Computed values

* TiWS2Se2 [P-3m1]: GFN1-xTB (tight binding) (remark: doubtful: it relaxed to a cell whose proportions differ from the given one's by over 8%) unit-cell volume 210.9 Å³, number of atoms in the cell 12